At the HSE06 level, Na3Ce3CrO8 (R-3m, #166) shows a calculated bandgap energy of 0.00 eV.
According to r2SCAN, Zr2AuZn (Amm2, #38) has a density of states at the Fermi level with spin-orbit coupling of 0.92 per eV per atom.
At the r²SCAN+rVV10 level, BeO(11-20)/Ga3PO7(11-20) shows a shortest interatomic distance across the interface of 1.63 Å.
At the r²SCAN+U level, MgNiCl4 (Imma, #74) shows an E_hull of 8 meV atom⁻¹ and a crystal density of 2.89 g cm⁻³.